With r2SCAN, we obtain for Be₂MnO₃ (beryllium manganese oxide) (space group Cc) a cell volume V of 204.0 Å³ and a number of formula units Z of 4. Calculations on AsBGaSb (space group Cc) with r2SCAN yield a cell volume (16 atoms) of 322.8 Å³. Calculations on the Li-Pr-Bi compound Li₃PrBi₂ (space group P-3m1) with r2SCAN yield a unit cell volume of 144.1 Å³, a number of formula units Z of 1 and a volume per atom of 24.02 Å³. Calculations on the Ta-Re compound Ta₅Re (space group P4/mmm) with SevenNet-l3i5 (machine-learned potential) yield a cell volume of 105.7 Å³ and a number of atoms in the cell of 6. With WC, we obtain for KLaSe₂ (potassium lanthanum selenide) (space group R-3m) a unit cell volume (hexagonal axes, Z = 3) of 378.9 Å³. Calculations on TaTiSi₂ (tantalum titanium silicide) (space group R-3m) with r2SCAN yield a unit-cell volume (hexagonal axes) of 199.9 Å³ and a number of formula units Z of 3. With SevenNet-l3i5 (machine-learned potential), we obtain for ScAlN2 (space group Pmm2) a conventional cell volume (12 atoms) of 121.0 Å³ and a volume per atom of 10.09 Å³. With PET-OMat-S (machine-learned potential), we obtain for the Mn-Fe-Ir compound MnFeIr₂ (space group I-4m2) a cell volume of 100.8 Å³, a number of atoms in the cell of 8 and a volume per atom of 12.60 Å³.